First-principles data

* TaNb2Si6 (C222): r²SCAN distance to the convex hull 0.0 meV per atom, cohesive energy (E_coh) 5.94 eV per atom, DOS(E_F) 0.33 per eV per atom, bare Sommerfeld coefficient 6.93 mJ/(mol K²), ρ_calc 6.81 g/cm3, formation energy E_f calculated with spin–orbit coupling (SOC) -0.510 eV per atom
* amorphous GeSiAsSe (atomic ratio Ge:Si:As:Se = 9:29:27:35): r2SCAN+rVV10 (remark: a learned potential made the glass) S_vib(300 K) 4.02 k_B per atom, ZPVE 38.1 meV per atom
* TaWRh6 (P4/mmm): r²SCAN distance to the convex hull 16 meV per atom, cohesive energy (E_coh) 6.52 eV per atom, DOS(E_F) 0.55 per eV per atom, bare Sommerfeld coefficient 10.32 mJ/(mol K²), ρ_calc 14.31 g/cm3, formation energy E_f calculated with spin–orbit coupling (SOC) -0.445 eV per atom
* BaMgGa2Si (Imm2): r²SCAN distance to the convex hull 56 meV per atom, cohesive energy (E_coh) 3.22 eV per atom, DOS(E_F) 0.20 per eV per atom, bare Sommerfeld coefficient 2.40 mJ/(mol K²), ρ_calc 4.75 g/cm3